First-principles data

Task: estimate the PBEsol result for rhombohedral KNa2YCl6 in R3.
Answer: conventional cell volume (hexagonal axes) 826.1 Å³ and number of atoms in the cell 30

Task: estimate the r²SCAN result for orthorhombic NaMg2(SeO3)2(OH) in Pnma.
Answer: conventional cell volume (52 atoms) 661.4 Å³ and volume per atom 12.72 Å³